DFT results

KFeCrS3 (P21/m, monoclinic) | r²SCAN | average QTAIM charge of K: 0.83 e | average QTAIM charge of Fe: 0.89 e | average QTAIM charge of Cr: 1.39 e | average QTAIM charge of S: -1.04 e
Ti10Ge3As3 (P-62m, hexagonal) | r²SCAN | average QTAIM charge of Ti: 1.11 e | average QTAIM charge of Ge: -1.85 e | average QTAIM charge of As: -1.83 e
Ba3FeGe5O14 (C2, monoclinic) | r²SCAN+U | average QTAIM charge of Ba: 1.66 e | average QTAIM charge of Fe: 1.52 e | average QTAIM charge of Ge: 2.43 e | average QTAIM charge of O: -1.33 e
FrK5Br6 (C2/m, monoclinic) | r²SCAN+rVV10 | average QTAIM charge of Fr: 0.82 e | average QTAIM charge of K: 0.84 e | average QTAIM charge of Br: -0.84 e
Ba3(BO3)As (P63/mmc, hexagonal) | r²SCAN | average QTAIM charge of Ba: 1.46 e | average QTAIM charge of B: 2.39 e | average QTAIM charge of As: -1.96 e | average QTAIM charge of O: -1.61 e
FrCr5Se8 (C2/m, monoclinic) | r²SCAN | average QTAIM charge of Fr: 0.82 e | average QTAIM charge of Cr: 1.26 e | average QTAIM charge of Se: -0.89 e
RbKSiOSeS (P-1, triclinic) | r²SCAN+rVV10 | average QTAIM charge of Rb: 0.83 e | average QTAIM charge of K: 0.83 e | average QTAIM charge of Si: 2.90 e | average QTAIM charge of O: -1.69 e | average QTAIM charge of Se: -1.39 e | average QTAIM charge of S: -1.48 e
V6CrSi (Pm-3, cubic) | r²SCAN | average QTAIM charge of V: 0.38 e | average QTAIM charge of Cr: -0.80 e | average QTAIM charge of Si: -1.47 e